DFT results

We ran r²SCAN on Ge₁₄Si₁₇P [No. 6] and found that its ΔE_hull is 34 meV per atom, its cohesive energy per atom is 4.26 eV atom⁻¹, its total DOS at the Fermi energy is 0.10 per eV per atom, its band-structure Sommerfeld coefficient γ_band is 7.7 mJ/(mol K²) and its mass per unit volume is 3.76 g/cm^3.